Simulation summary

crystal  symmetry  functional  result
Rh2PdGa  I4/mmm  LDA  unit-cell volume (8 atoms) 108.6 Å³
Co2N  Pnnm  PET-OMat-S (machine-learned potential)  unit cell volume (6 atoms) 54.75 Å³